{"formula": "Ti4MoN4", "sg": "I4/m", "xc": "PBEsol+DMFT at 600 K with a fixed double counting", "percentage of magnetic-ion-derived states at the poorer edge of the DMFT gap Eg, reported as 0 if Eg is zero or set by a wide band [%]": 0.00}
{"formula": "Mn2Se3", "sg": "R-3", "case": "double counting: fixed, bands: pbesol, kelvin: 600", "xc": "PBEsol+DMFT at 600 K with a fixed double counting", "percentage of magnetic-ion-derived states at the poorer edge of the DMFT gap Eg, reported as 0 if Eg is zero or set by a wide band [%]": 0.00}
{"formula": "YFe2GaC", "sg": "Cmcm", "case": "double counting: fixed, bands: pbesol, kelvin: 600", "xc": "PBEsol+DMFT at 600 K with a fixed double counting", "percentage of magnetic-ion-derived states at the poorer edge of the DMFT gap Eg, reported as 0 if Eg is zero or set by a wide band [%]": 0.00}
{"formula": "MgMnGe", "sg": "P4/nmm", "xc": "r2SCAN+DMFT at 600 K with a fixed double counting", "percentage of magnetic-ion-derived states at the poorer edge of the DMFT gap Eg, reported as 0 if Eg is zero or set by a wide band [%]": 0.00}
{"formula": "Li2SnV2O6", "sg": "Pnma", "case": "double counting: following, bands: pbesol, kelvin: 600", "xc": "PBEsol+DMFT at 600 K", "percentage of magnetic-ion-derived states at the poorer edge of the DMFT gap Eg, reported as 0 if Eg is zero or set by a wide band [%]": 87}
{"formula": "MnZnSb", "sg": "P21/m", "xc": "PBEsol+DMFT at 600 K with a fixed double counting", "percentage of magnetic-ion-derived states at the poorer edge of the DMFT gap Eg, reported as 0 if Eg is zero or set by a wide band [%]": 0.00, "mean persistent Mn moment (DMFT) [μ_B]": 3.18}
{"formula": "CuB2O4", "sg": "I-4", "case": "double counting: fixed, bands: r2scan, kelvin: 600", "xc": "r2SCAN+DMFT at 600 K with no U on the anions and a fixed double counting", "percentage of magnetic-ion-derived states at the poorer edge of the DMFT gap Eg, reported as 0 if Eg is zero or set by a wide band [%]": 24}
{"formula": "Hf6Nb2Mn11", "sg": "R-3m", "xc": "r2SCAN+DMFT at 600 K with a fixed double counting", "percentage of magnetic-ion-derived states at the poorer edge of the DMFT gap Eg, reported as 0 if Eg is zero or set by a wide band [%]": 0.00}